Computed values

Within r2SCAN, SrAg6Si2 (space group P4/mmm) is found to have a cell volume per atom of 19.0 A^3/atom.